Simulation summary

Calculations on CaPt4Sn2 in P42/mnm with r2SCAN meta-GGA yield an electronic density of states at the Fermi level N(EF) of 0.40 per eV per atom.

Calculations on TbCo2B2 in I4/mmm with r2SCAN meta-GGA yield a maximum phonon frequency of 640 cm^-1, a DOS-weighted average phonon frequency ωav of 344 cm^-1, a Debye temperature from the mean phonon frequency of 659 K, a largest phonon band gap of 95 cm^-1, a ZPVE of 63.9 meV per atom and a specific heat at constant volume at 298 K of 0.324 kJ/(kg K).